DFT results

When MnInCr$_{4}$Se$_{8}$ (manganese indium chromium selenide) [F-43m] is calculated with r2SCAN, the Mn 3d orbital occupancy per atom is 5.3, the centroid of the occupied Mn 3d PDOS (E$_{F}$ = 0) is -4.24 eV, the In 5s orbital occupancy per atom is 1.1, the centroid of the occupied In 5s PDOS (E$_{F}$ = 0) is -7.08 eV, the In 5p orbital occupancy per atom is 1.5 and the Cr 3d orbital occupancy per atom is 4.7.

We ran r²SCAN+SOC on a Ga$_{\mathrm{Pd}}$ center in cubic PdSe$_{2}$ (1 in 8) and found that its DOS within ~0.4 eV of E$_{F}$ is 0.548 states/eV per atom.

We ran perturbation theory (r²SCAN) on hexagonal Al$_{4}$SiC$_{4}$ and found that its ε$_{∞}$ used in AMSET is 7.1.

When Ag$_{2}$CdSe$_{4}$ (silver cadmium selenide) [I4$_{1}$/a] is calculated with r²SCAN+SOC, the atomic volume is 23.1 Å3/atom.

We ran r2SCAN on Li$_{3}$Pu$_{3}$SnS$_{8}$ (lithium plutonium tin sulfide) [R-3m] and found that its ⟨q$_{Bader}$⟩(Li) is 0.91 e, its ⟨q$_{Bader}$⟩(Pu) is 1.83 e, its ⟨q$_{Bader}$⟩(Sn) is 1.65 e and its ⟨q$_{Bader}$⟩(S) is -1.23 e.

We ran r2SCAN on LaCeRu2Sn2 [Cm] and found that its Ce 4f orbital occupancy per atom is 1.1, its centroid of the occupied Ce 4f PDOS (E$_{F}$ = 0) is -1.52 eV, its Ru 4d orbital occupancy per atom is 7.4, its centroid of the occupied Ru 4d PDOS (E$_{F}$ = 0) is -2.37 eV, its Sn 5s orbital occupancy per atom is 1.3 and its centroid of the occupied Sn 5s PDOS (E$_{F}$ = 0) is -7.78 eV.

When Rb2PbHg2Te4 [C2/m] is calculated with r²SCAN+rVV10, the electron DOS mass m$_{de}$ is 0.72 m0, the CB effective density of states at room temperature is 1.5e+19 per cm³, the gap to the next-higher conduction band is 0.36 eV, the effective mass (holes) is 0.76 m0, the m$_{dh}$* is 2.5 m0 and the N$_{v}$ at room temperature is 9.8e+19 per cm³.

We ran G₀W₀@r²SCAN, before the exciton on Mg3ZnSe4 [I-42m] and found that its computed G0W0 band gap without excitonic effects is 4.00 eV.